First-principles data

B2 RbBr by PBE => unit cell volume 74.46 Å³, number of formula units Z 1
Au1 Sc1 Te2 (R-3m) by PET-OMat-S (machine-learned potential) => cell volume V (hexagonal axes, 12 atoms) 320.4 Å³
TiSiO4 (F-43m) by rigid-ion Morse (force field) => volume of the conventional unit cell 480.4 Å³, number of atoms in the cell 24
Ru3 Sb1 (Pm-3m) by r²SCAN => cell volume V (Z = 1) 60.38 Å³
Ga5 Pt1 Y1 (P4/mmm) by r²SCAN => unit cell volume 128.9 Å³, number of atoms in the cell 7
Fe1 P1 Ru1 (Pnma) by r²SCAN => cell volume V 141.6 Å³, number of atoms in the cell 12
O6 Sc2 Sn1 Sr1 (R32) by PBEsol => conventional cell volume (hexagonal axes) 381.9 Å³, number of atoms in the cell 30, volume per atom 12.73 Å³
Al3 As3 Ga1 P1 (Amm2) by PBE+D4 => cell volume (16 atoms) 355.6 Å³, volume per atom 22.22 Å³
O8 Ra1 Tc2 (C2/m) by r²SCAN => conventional cell volume 376.6 Å³, number of formula units Z 2
Ni2 Si3 W1 (R3m) by PET-OMat-S (machine-learned potential) => volume of the conventional unit cell (hexagonal axes) 251.0 Å³, number of formula units Z 3
Ni6HfGe4 (P-6m2) by HSE06 => cell volume 142.0 Å³, number of formula units Z 1, volume per atom 12.91 Å³
BaSrBiSbO6 (Cm) by MS1 => unit cell volume 309.6 Å³, number of atoms in the cell 20, volume per atom 15.48 Å³